DFT results

At the EAM (force field) level, rhombohedral TiPd4Al3 (R-3m, #166) shows an elastic stiffness constant C11 of 148.4 GPa, an elastic stiffness constant C12 of 86.41 GPa, an elastic stiffness constant C13 of 63.93 GPa, an elastic stiffness constant C33 of 171.8 GPa and an elastic stiffness constant C44 of 8.84 GPa.
According to r²SCAN+D3(BJ), monoclinic TiSeS4 (P2/m, #10) (-1.2% biaxial strain in the (100) plane) has a V/N of 19.9 Å3/atom.
At the HSE06 level, tetragonal Cr2MoO6 (P42/mnm, #136) shows a largest absolute integrated magnetization in any Cr atomic sphere of 2.41 Bohr magnetons.
According to r²SCAN+rVV10, Hf3Ge(100) [P42/n]/ZnO(11-20) [P63mc] has a shortest nearest-neighbour distance across the interface of 1.95 angstrom and an interfacial dipole energy of -1.01 eV.
At the r²SCAN level, monoclinic Ti4CoNiP2 (Pm, #6) shows a reflectivity for light of wavelength 450 nm of 50 %, a reflectivity for light of wavelength 550 nm of 50 %, a reflectivity for light of wavelength 633 nm of 50 % and a reflectivity for light of wavelength 650 nm of 51 %.
At the HSE12 level, tetragonal LaNi2Sb2 (I4/mmm, #139) shows a V/N of 20.1 Å3/atom.
According to r²SCAN, rhombohedral ordered Mg0.8Zn0.2S0.4Te0.6 (R3m, #160) has a lowest optical phonon frequency at Γ (imaginary shown as negative) of 30.27 cm⁻¹.
According to r²SCAN, tetragonal Na2Eu2Ti3O10 (I4/mmm, #139) has a calculated E_g of 0.00 eV.